First-principles data

cubic CRh3Sc (space group #221), neutral Rh(Sc), supercell of 35 atoms
functional: r2SCAN
remark: doubtful: the moment doesn't fit the electron count, so bands are partly filled on this k-mesh
net spin moment of the cell: 2.532 μB
largest spin moment on one atom: 1.513 μB

orthorhombic O6RbReU (space group #44)
functional: r²SCAN+U
energy above hull: 117 meV/atom
density: 6.57 g/cm³